## AuPdY (#107)
r²SCAN results
volume of the unit cell (6 atoms): 120.1 Å³
volume per atom: 20.02 Å³

## GeSiCSn (#160)
PET-OMat-S (machine-learned potential) results
volume of the unit cell (hexagonal axes): 227.7 Å³
number of atoms in the cell: 12

## HfSc3MnLiTe8 (#160)
r²SCAN results
volume of the unit cell (hexagonal axes): 1295 Å³
number of formula units Z: 3

## OsRe4TiN2 (#187)
PBEsol results
volume of the unit cell: 95.68 Å³
number of formula units Z: 1

## Mo8Eu4SrCs3O32 (#22)
r²SCAN results
volume of the unit cell: 3037 Å³
number of atoms in the cell: 192
volume per atom: 15.82 Å³

## In3AuNd (#107)
PET-OMat-S (machine-learned potential) results
volume of the unit cell: 256.7 Å³
number of atoms in the cell: 10

## UMg2Ru2 (I4/mmm)
r²SCAN results
volume of the unit cell: 181.3 Å³
number of formula units Z: 2

## AlSb (F-43m)
PBEsol results
volume of the unit cell (8 atoms): 233.2 Å³

## Ni2Co2GeSi (#99)
PBEsol results
volume of the unit cell (6 atoms): 67.94 Å³

## MgZn2Se3 (Cmc21)
PBEsol results
volume of the unit cell (24 atoms): 566.4 Å³

## SnCaBaSb2 (#5)
PET-MAD-S 1.6 (machine-learned potential) results
volume of the unit cell (10 atoms): 330.7 Å³
volume per atom: 33.07 Å³

## MnNd2N3 (#71)
r²SCAN results
volume of the unit cell (Z = 2): 172.4 Å³

## LaZrAl4 (F-43m)
r²SCAN results
volume of the unit cell (Z = 4): 482.2 Å³

## Ga3AlPt2Sr2Si2 (#5)
SG4 results
volume of the unit cell (20 atoms): 385.9 Å³

## Zr2Nb2MoC5 (R-3m)
PBE results
volume of the unit cell (hexagonal axes): 351.9 Å³
number of formula units Z: 3

## Ru3W (#221)
CHGNet 0.3.0 (machine-learned potential) results
volume of the unit cell (4 atoms): 57.76 Å³

## AgCu2AsS4 (Pmn21)
PBEsol results
volume of the unit cell (16 atoms): 303.0 Å³

## HfCs4Te4 (#121)
r²SCAN+rVV10 results
volume of the unit cell: 897.3 Å³
number of formula units Z: 2
volume per atom: 49.85 Å³

## rutile SnO2 (P42/mnm)
PBEsol results
volume of the unit cell: 73.45 Å³
number of formula units Z: 2

## HfRhSiP (P4/nmm)
PET-OMAD-S (machine-learned potential) results
volume of the unit cell (Z = 2): 122.1 Å³
volume per atom: 15.26 Å³

## Y2Mg3Ru2 (C2/m)
r²SCAN results
volume of the unit cell (Z = 2): 305.5 Å³

## Tc8V6Nb17O16 (#139)
r²SCAN results
volume of the unit cell: 1212 Å³
number of atoms in the cell: 94

## VCo3 (P63/mmc)
r²SCANh results
volume of the unit cell (24 atoms): 286.6 Å³

## SiO2 (silica) (#1)
PBEsol results
volume of the unit cell: 207.1 Å³
number of atoms in the cell: 12

## AlW (P3m1)
r²SCAN results
volume of the unit cell: 94.11 Å³
number of atoms in the cell: 6

## Ni8CN (#123)
PBEsol results
volume of the unit cell (10 atoms): 99.59 Å³

## Ba4GeTeI2 (#10)
r²SCAN results
volume of the unit cell (Z = 1): 359.0 Å³

## LaCl (Fm-3m)
PBE results
volume of the unit cell (8 atoms): 200.7 Å³

## chalcopyrite magnesium silicon phosphide (#122)
LDA results
volume of the unit cell (Z = 4): 324.3 Å³

## Ru2USi2 (#139)
SevenNet-l3i5 (machine-learned potential) results
remark: not the ground state
volume of the unit cell: 163.4 Å³
number of atoms in the cell: 10
volume per atom: 16.34 Å³

## MgSr2H6 (#164)
PET-OMAD-S (machine-learned potential) results
volume of the unit cell: 104.7 Å³
number of atoms in the cell: 9
volume per atom: 11.64 Å³

## K2PdF6 (potassium hexafluoropalladate(IV)) (#225)
PET-MAD-S 1.6 (machine-learned potential) results
volume of the unit cell: 549.5 Å³
number of atoms in the cell: 36